B2 CoFe was studied in revPBE, where its cell volume V (Z = 1) equals 23.66 Å³ and its volume per atom equals 11.83 Å³.
Ru2Fe4Co5Ni (space group I4/mmm) was studied in GGA-PBEsol, where its unit cell volume equals 264.5 Å³ and its number of formula units Z equals 2.
Within DFT-LDA, CsCl-type YCu is found to have a unit cell volume of 38.73 Å³, a number of atoms in the cell of 2 and a volume per atom of 19.37 Å³.
tetragonal Li$_2$CdSnS$_4$ (space group I$\bar{4}$2m, tetragonal) was studied in PET-OMat-S+D3(BJ) (machine-learned potential), where its cell volume V equals 352.4 Å³ and its number of formula units Z equals 2.